Simulation summary

* Mo3Nb2Ti (space group Cmmm): PET-MAD-S 1.6 (machine-learned potential) incompressibility 149 GPa
* CuMg7 (space group P-6m2): r2SCAN incompressibility 46 GPa
* Ga2GeSe (space group P-4m2): r2SCAN+rVV10 incompressibility 62 GPa